Simulation summary

[PBEsol on HSE06 bands + SOC] MgZnO2 [Pmmn], -0.75% biaxial strain in the (100) plane: electron mobility at 300 K (mean over directions) = 241.5 cm²/(V s), electron mobility at 300 K (in the strained plane, on average) = 254.7 cm²/(V s), electron mobility at 300 K (normal to the strained plane) = 215.1 cm²/(V s)